r²SCAN run on AgTlF4 in Cmmm finished: electron mass (along a) = 0.52 m_e, electron mass (along c) = 0.53 m_e, electron mass (along b) = 0.63 m_e
r2SCAN+rVV10 run on platinum(IV) sulfate in C2/m finished: electron mass (at 4° from c) = 1.6 m_e, electron mass (at 4° from the normal to the bc plane) = 3.1 m_e, electron mass (along b) = 7.8 m_e
r2SCAN+rVV10 run on AcPbKO3 in P2_1/m finished: electron mass (along b) = 0.35 m_e, electron mass (at 6° from [10−1]) = 0.46 m_e, electron mass (at 20° from [101]) = 0.57 m_e
r2SCAN+rVV10 run on RuLiKCl6 in P-31c finished: electron mass (in the ab plane) = 14 m_e, electron mass (along c) = 21 m_e
r2SCAN+U run on NiHg2TeO6 in R-3 finished: electron mass (in the ab plane) = 0.19 m_e, electron mass (along c) = 0.23 m_e
r²SCAN run on NbMgLa2O6 in P2_1/c finished: electron mass (at 16° from c) = 17 m_e, electron mass (across that direction) = 3.7 m_e
r2SCAN+U+rVV10 run on CsHgCrBr6 in P312 finished: electron mass (in the ab plane) = 23 m_e, electron mass (along c) = 20 m_e
r2SCAN+rVV10 run on C11H12FIN4O3 in P1 finished: electron mass (at 15° from b) = 0.88 m_e, electron mass (at 18° from the normal to the bc plane) = 3.8 m_e
r2SCAN+rVV10 run on CdClF in R-3m finished: electron mass (in the ab plane) = 0.41 m_e, electron mass (along c) = 0.43 m_e
r2SCAN+rVV10 run on C7H10N6O8S in P-1 finished: electron mass (at 4° from b) = 6.2 m_e, electron mass (at 9° from c) = 20 m_e
r²SCAN run on delafossite CuRhO2 in R-3m finished: electron mass (in the ab plane) = 0.62 m_e, electron mass (along c) = 0.55 m_e
r2SCAN+rVV10 run on C11H7BF9N3 in P2_1 finished: electron mass (at 11° from [101]) = 20 m_e, electron mass (along b) = 21 m_e, electron mass (at 5° from [10−1]) = 35 m_e
r²SCAN run on PuCd2Ag3O6 in C2/m finished: electron mass (along c) = 31 m_e
r2SCAN+rVV10 run on C15H24Cl2FeN24O8 in R3 finished: electron mass (in the ab plane) = 11 m_e, electron mass (along c) = 9.2 m_e
r2SCAN+rVV10 run on Tl3FrBr4 in Cmmm finished: electron mass (along c) = 0.31 m_e, electron mass (along a) = 0.32 m_e, electron mass (along b) = 1.6 m_e
r²SCAN run on VNp3K2O12 in C2/m finished: electron mass (at 9° from c) = 1.6 m_e, electron mass (along b) = 4.0 m_e, electron mass (at 9° from the normal to the bc plane) = 4.3 m_e